When CoPt2 (space group Cmcm) is calculated with r2SCAN, the volume is 14.2 Å3/atom.
We ran r2SCAN on Zr2Ni6Zn (space group C2/m) and found that its volume is 13.0 Å3/atom.